{"formula": "La2MgCu4Al3", "sg": "No. 115", "xc": "r2SCAN", "mean Bader basin volume (La) [Å³]": 23.0, "mean Bader basin volume (Mg) [Å³]": 7.1, "mean Bader basin volume (Cu) [Å³]": 24.4, "mean Bader basin volume (Al) [Å³]": 14.0}
{"formula": "BaPd2H4", "sg": "No. 88", "xc": "r2SCAN", "quadrupole coupling size (Pd) [MHz]": 124, "highest NQR line (Pd) [MHz]": 36.9, "field gradient Vzz (H) [×10²¹ V/m²]": 0.73, "field gradient's asymmetry (H)": 0.59, "quadrupole coupling size (H) [MHz]": 0.051, "highest NQR line (H) [MHz]": 0.046}
{"formula": "Ta–Al–Zr–Si–O glass (18.4 at.% Ta, 5.6 at.% Al, 5.6 at.% Zr, 1.6 at.% Si and 68.8 at.% O)", "xc": "r²SCAN+rVV10", "remark": "a learned potential made the glass", "Cahill-Pohl minimum thermal conductivity at 300 K [W/(m K)]": 0.84, "Cahill-Pohl minimum thermal conductivity at high temperature [W/(m K)]": 0.92, "longitudinal speed of sound [km/s]": 4.41, "transverse speed of sound [km/s]": 2.39}
{"formula": "ordered Hg0.5Cd0.5S", "sg": "No. 160", "xc": "r²SCAN+rVV10", "energy above hull [meV/atom]": 25, "cohesive energy [eV/atom]": 2.55, "density [g/cm³]": 6.19, "formation energy with spin-orbit coupling [eV/atom]": -0.494}
{"formula": "ZrSnSe4", "sg": "Imm2", "xc": "r²SCAN+rVV10", "mean Bader basin volume (Zr) [Å³]": 13.4, "mean Bader basin volume (Sn) [Å³]": 26.4, "mean Bader basin volume (Se) [Å³]": 29.8}
{"formula": "AgCdInS3", "sg": "No. 8", "xc": "r²SCAN+rVV10", "bulk modulus [GPa]": 62}
{"formula": "FeCu2Al7", "sg": "No. 128", "case": "(001) surface plane, terminated by 4 Cu, with 4 Al beneath", "xc": "r2SCAN", "work function [eV]": 4.5}
{"formula": "In6IrCl10", "sg": "No. 2", "xc": "r²SCAN+rVV10", "states at Fermi level with spin-orbit coupling [per eV per atom]": 0.15}
{"formula": "Nb2W3Mo4", "sg": "P-3m1", "case": "(10-10) surface, 7.7 Å film", "xc": "PET-MAD-S 1.6 (machine-learned potential)", "surface energy [J/m2]": 3.3}
{"formula": "Ba2LaMoO6", "sg": "No. 12", "case": "(31-1) surface plane, O-terminated, with O and O beneath", "xc": "r²SCAN+U", "moment within spheres of topmost atoms (Mo) [μB]": 0.43}
{"formula": "LaFeCoC2", "sg": "I-4m2", "xc": "r2SCAN", "plasma energy [eV]": 3.8, "root mean square Fermi speed [×10⁶ m/s]": 0.42, "coupling weighted logarithmic mean phonon energy [meV]": 25, "coupling weighted root mean square phonon energy [meV]": 40, "lambda times mean square phonon energy [meV²]": 450, "phonon energy below which half of lambda lies [meV]": 22}
{"formula": "YAlC", "sg": "Cmcm", "case": "(011) surface", "xc": "vdW-DF3-opt2", "work function [eV]": 3.4}
{"formula": "WB4", "sg": "No. 194", "xc": "MS2", "isotropic shear modulus [GPa]": 163, "isotropic Young's modulus [GPa]": 416, "isotropic Poisson's ratio": 0.277, "elastic constant C11 [GPa]": 579, "elastic constant C12 [GPa]": 140, "elastic constant C13 [GPa]": 99.9}
{"formula": "Ge2MoN4", "sg": "No. 194", "xc": "r2SCAN", "volume [Å³/atom]": 11}
{"formula": "alpha-Zn3(BO3)(PO4)", "case": "at 600 K", "xc": "r2SCAN", "cubic forces at classical thermal displacements percent of harmonic": 20, "four phonon percent of heat carrying phonons scattering": 35, "tunnelling percent of conductivity": 59}
{"formula": "RhPd5Zn6", "sg": "No. 65", "xc": "r2SCAN", "mean Bader basin volume (Rh) [Å³]": 16.7, "mean Bader basin volume (Pd) [Å³]": 16.5, "mean Bader basin volume (Zn) [Å³]": 11.0}
{"formula": "HgGa4P4Se", "sg": "No. 160", "case": "+0.75% biaxial strain in the (0001) plane", "xc": "PBEsol", "lowest optical phonon at the zone centre (negative if imaginary) [cm⁻¹]": 23.70}
{"formula": "Ti8NiBi2", "sg": "No. 12", "xc": "r2SCAN", "states at Fermi level with spin-orbit coupling [per eV per atom]": 0.79}
{"formula": "Y2Zn15Al2", "sg": "No. 166", "xc": "r2SCAN", "electrons per atom (filled shells, Y 4d)": 3.0, "band centre from the Fermi level (filled shells, Y 4d) [eV]": -2.37, "electrons per atom (filled shells, Zn 3d)": 10, "band centre from the Fermi level (filled shells, Zn 3d) [eV]": -8.06, "electrons per atom (filled shells, Al 3p)": 3.3, "band centre from the Fermi level (filled shells, Al 3p) [eV]": -4.11}
{"formula": "YMg2GeN", "sg": "No. 123", "xc": "r2SCAN", "volume [Å³/atom]": 17}
{"formula": "TlV3O6(SeO3)2", "sg": "No. 173", "xc": "r2SCAN", "electrons per atom (filled shells, Se 4p)": 2.0, "band centre from the valence band top (filled shells, Se 4p) [eV]": -4.72, "electrons per atom (filled shells, O 2p)": 4.8, "band centre from the valence band top (filled shells, O 2p) [eV]": -2.51}
{"formula": "MoS2 monolayer/Ta(110) interface", "xc": "r²SCAN+rVV10", "remark": "the sheet didn't stay whole", "unrelaxed work of separation [J/m²]": 2.52, "spacing [Å]": 1.96, "work function of the contact [eV]": 4.93, "change of vacuum level on adding the sheet [eV]": 0.0169}
{"formula": "ordered HgTe0.75S0.25", "sg": "No. 160", "xc": "r²SCAN+rVV10", "volume [Å³/atom]": 32}
{"formula": "Mn2PS6", "sg": "No. 162", "case": "at 300 K", "xc": "r²SCAN+rVV10", "frequency below which heat is carried (50%) [cm-1]": 100, "frequency below which heat is carried (90%) [cm-1]": 209}
{"formula": "Cr2NiB2", "sg": "Immm", "xc": "PBEsol", "density of states within about 0.2 eV of the Fermi level [states/eV per atom]": 0.568, "shear modulus (Hill average) [GPa]": 187.6, "Young's modulus (Hill average) [GPa]": 467.2, "Poisson's ratio (Hill average)": 0.245, "longitudinal speed of sound in a polycrystal [km/s]": 8.836, "transverse speed of sound in a polycrystal [km/s]": 5.135}
{"formula": "Pt2NiAg3", "sg": "No. 12", "xc": "PBEsol", "lowest optical phonon at the zone centre (negative if imaginary) [cm⁻¹]": 73.26}
{"formula": "La–Al–Hf–O glass (17.4 at.% La, 15.1 at.% Al, 6.2 at.% Hf and 61.2 at.% O)", "xc": "r²SCAN+rVV10", "remark": "a learned potential made the glass; this method failed its lab check; its conductivities tend to be low", "Allen-Feldman thermal conductivity (600 K) [W/(m K)]": 0.893}
{"formula": "Ca6AlN5", "sg": "No. 193", "case": "hole-type charge carriers", "xc": "r²SCAN + spin-orbit coupling", "remark": "The undoped crystal's own electrons and holes change the coefficient by 10 μV/K or more up to 10¹⁹ per cm³ at 900 K, and the second set's often at heavier doping and lower temperature too. Those values, of which some even have their sign reversed, hang on the gap, and on giving electrons and holes the same relaxation time. r2SCAN usually makes a gap too narrow", "Seebeck coefficient at 300 K (doping 1e+18 per cm³) [μV/K]": 653, "Seebeck coefficient at 300 K (doping 1e+19 per cm³) [μV/K]": 455, "Seebeck coefficient at 300 K (doping 1e+20 per cm³) [μV/K]": 261, "Seebeck coefficient at 300 K (doping 1e+21 per cm³) [μV/K]": 94}
{"formula": "GaN covered by Tm0.7La0.3O1.29N0.14", "xc": "r2SCAN", "remark": "a learned potential made the glass", "insulator density [g/cm³]": 7.874, "insulator's optical permittivity": 4.127}
{"formula": "Y2MgAu4Si3", "sg": "No. 115", "xc": "r2SCAN", "elastic constant (C11) [GPa]": 178, "elastic constant (C12) [GPa]": 68.2, "elastic constant (C13) [GPa]": 91.6, "elastic constant (C33) [GPa]": 168, "elastic constant (C44) [GPa]": 47.5, "elastic constant (C66) [GPa]": 50.2}
{"formula": "VOCl", "sg": "Pmmn", "xc": "r²SCAN+U+rVV10", "exfoliation energy [meV/Å²]": 14.7}
{"formula": "Sc5S2", "sg": "No. 15", "xc": "r2SCAN", "states at the Fermi level [per eV per atom]": 0.83}